DFT results

Formula  Space group  Theory  Refractive index at long wavelengths  Electronic permittivity  Refractive index at 589 nm  Birefringence at long wavelengths  Birefringence at 589 nm  Onset of direct absorption at 1 per μm [eV]
orthorhombic Sc<sub>2</sub>InPuO<sub>8</sub>  No. 65  r2SCAN shifted to the HSE06 gap  2.29  5.23  2.45  0.146  0.185  2.71
Cu5O4(AsO4)2  P-1  r2SCAN shifted to the HSE06 gap  2.67  7.11  3.62  0.532  1.251  1.91